1. Ru$_2$IrO$_7$ (space group Pnna): r2SCAN+rVV10 density ρ 8.04 g/cm^3, decomposition energy (negative if stable) 56 meV/atom, cohesive energy per atom 5.09 eV per atom, density of states at the Fermi energy 0.13 per eV per atom
2. Sc$_3$AlSi$_2$ (space group Immm): r2SCAN density ρ 3.22 g/cm^3, decomposition energy (negative if stable) 40 meV/atom, cohesive energy per atom 4.89 eV per atom, density of states at the Fermi energy 0.56 per eV per atom
3. Sr$_4$NiO$_5$ (space group Pmmn): r2SCAN+U density ρ 5.29 g/cm^3, decomposition energy (negative if stable) 31 meV/atom
4. Cs$_2$MgBr$_2$Cl$_2$ (space group I4/mmm): r2SCAN+rVV10 density ρ 3.64 g/cm^3, decomposition energy (negative if stable) 52 meV/atom, cohesive energy per atom 3.39 eV per atom
5. Ca$_{10}$(PO$_4$)$_6$S (space group P$\bar{3}$): r2SCAN density ρ 3.15 g/cm^3, decomposition energy (negative if stable) -19 meV/atom, cohesive energy per atom 5.86 eV per atom
6. SbAsSe$_3$ (space group P2$_1$/c): r2SCAN density ρ 4.84 g/cm^3, decomposition energy (negative if stable) 13 meV/atom, cohesive energy per atom 2.80 eV per atom
7. W4Cr3ReSn4 (space group Amm2): r2SCAN density ρ 12.37 g/cm^3, nearest-neighbor distance averaged over all atoms 2.662 Å, a-axis lattice constant 4.404 Å, b-axis length 4.404 Å, length of lattice vector c 21.49 Å, ⟨d⟩ from the Cr site to its 13 NNs 2.847 Å
8. a-Ga$_{16}$S$_{46}$Se$_{38}$: r2SCAN+rVV10 (remark: a learned potential made the glass) density ρ 3.443 g/cm^3, Young's modulus 17.170 GPa, average coordination number 2.437, bond length averaged over all bonds 2.277 Å, ΔE$_f$ -0.176 eV per atom
9. Ti3MoCo2 (space group P4/mmm): r2SCAN density ρ 7.00 g/cm^3
10. a-Ta$_{0.59}$Ga$_{0.29}$Hf$_{0.12}$O$_{2.15}$: r2SCAN+rVV10 (remark: a learned potential made the glass) density ρ 7.189 g/cm^3, Young's modulus 99.467 GPa, cation coordination number (mean) 5.450, bond length averaged over all bonds 1.968 Å, ΔE$_f$ -2.851 eV per atom
11. Lu$_4$O$_5$ (space group P6$_3$/mmc): r2SCAN density ρ 9.37 g/cm^3, decomposition energy (negative if stable) 196 meV/atom, cohesive energy per atom 6.88 eV per atom
12. Ag6SbNbS8 (space group P-4m2): HSE06 density ρ 3.715 g/cm^3, nearest-neighbor distance averaged over all atoms 2.418 Å, a-axis lattice constant 8.941 Å, length of lattice vector c 6.254 Å, ⟨d⟩ from the Sb site to its 4 NNs 2.338 Å
13. In$_3$Zn$_2$Sn (space group P4/mmm): r2SCAN density ρ 7.305 g/cm^3, nearest-neighbor distance averaged over all atoms 3.047 Å, a-axis lattice constant 3.245 Å, length of lattice vector c 12.82 Å, average distance from the In site to its first coordination shell 3.010 Å
14. molybdenum trioxide (space group Pbcn): PBEsol density ρ 4.38 g/cm^3, decomposition energy (negative if stable) -22 meV/atom [experimental value: MoO3 (rhombic, Pnma): density = 4.7 g/cm³]
15. Pt2CuAl6 (space group P-3m1): r2SCAN density ρ 6.80 g/cm^3, decomposition energy (negative if stable) 3 meV/atom, cohesive energy per atom 4.80 eV per atom, density of states at the Fermi energy 0.34 per eV per atom
16. BaCa$_2$O$_3$ (space group P3): r2SCAN density ρ 4.42 g/cm^3, decomposition energy (negative if stable) 69 meV/atom, cohesive energy per atom 5.45 eV per atom
17. LiGdSiO4 (space group Pnma): r2SCAN density ρ 5.31 g/cm^3, decomposition energy (negative if stable) 119 meV/atom, cohesive energy per atom 6.19 eV per atom
18. amorphous Hf62Ta38 oxide: r2SCAN+rVV10 (remark: a learned potential made the glass) density ρ 8.87 g/cm^3
19. Ge$_{17}$Se$_2$ (space group P2$_1$/m): r2SCAN+rVV10 density ρ 5.27 g/cm^3, decomposition energy (negative if stable) 26 meV/atom, cohesive energy per atom 3.94 eV per atom
20. NiIn$_2$SnO$_6$ (space group P2$_1$/c): r2SCAN+U density ρ 7.30 g/cm^3
21. LiPrAg$_2$P$_2$ (space group P$\bar{3}$m1): r2SCAN+rVV10 density ρ 6.43 g/cm^3, decomposition energy (negative if stable) 27 meV/atom
22. Ni$_2$PdCuIn$_2$ (space group P$\bar{6}$m2): r2SCAN density ρ 9.604 g/cm^3, nearest-neighbor distance averaged over all atoms 2.545 Å, a-axis lattice constant 4.388 Å, length of lattice vector c 5.361 Å, ⟨d⟩ from the Pd site to its 11 NNs 2.756 Å
23. V2O2(AsO4) (space group P212121): r2SCAN+U density ρ 4.55 g/cm^3, decomposition energy (negative if stable) -10 meV/atom
24. Ta$_3$Re$_2$C$_3$ (space group I4/mmm): r2SCAN density ρ 16.35 g/cm^3, cohesive energy per atom 8.29 eV per atom, density of states at the Fermi energy 0.228 per eV per atom
25. Al$_5$N$_2$PAs$_2$ (space group R3m), ordered, space group R3m, 10% unlike pairs: r2SCAN density ρ 3.365 g/cm^3, nearest-neighbor distance averaged over all atoms 2.123 Å, a-axis lattice constant 3.615 Å, length of lattice vector c 89.92 Å
26. B$_{14}$Co$_5$Cr$_{10}$Fe$_{71}$ metallic glass: r2SCAN (remark: a learned potential made the glass) density ρ 7.386 g/cm^3, average coordination number 12.42, bond length averaged over all bonds 2.519 Å, ΔE$_f$ 0.112 eV per atom
27. BaCuSiTe$_3$ (space group Pc): r2SCAN density ρ 5.26 g/cm^3, decomposition energy (negative if stable) 9 meV/atom, cohesive energy per atom 3.70 eV per atom [experimental value: BaCuSiTe3 (monoclinic): density = 5.444 g/cm³ (from X-ray cell)]
28. LaPd$_3$Se$_4$ (space group Pm$\bar{3}$n): r2SCAN density ρ 7.25 g/cm^3, decomposition energy (negative if stable) -10 meV/atom, cohesive energy per atom 4.29 eV per atom, density of states at the Fermi energy 0.41 per eV per atom
29. lead iodide (space group Pnma): PBEsol density ρ 5.885 g/cm^3, nearest-neighbor distance averaged over all atoms 3.190 Å, a-axis lattice constant 15.56 Å, b-axis length 4.573 Å, length of lattice vector c 7.313 Å, ⟨d⟩ from the Pb site to its 7 NNs 3.403 Å [experimental value: PbI2 (C6 type, P-3m1): density = 6.06 g/cm³]
30. a-As$_{45}$Te$_{55}$: r2SCAN+rVV10 (remark: a learned potential made the glass) density ρ 5.37 g/cm^3
31. B$_{18}$Fe$_{75}$Ta$_7$ metallic glass: r2SCAN (remark: a learned potential made the glass) density ρ 8.461 g/cm^3, average coordination number 12.275, bond length averaged over all bonds 2.504 Å, ΔE$_f$ 0.040 eV per atom
32. Hf5Ti2B2 (space group Cmc21): r2SCAN density ρ 10.93 g/cm^3, decomposition energy (negative if stable) 51 meV/atom, cohesive energy per atom 6.30 eV per atom, density of states at the Fermi energy 0.51 per eV per atom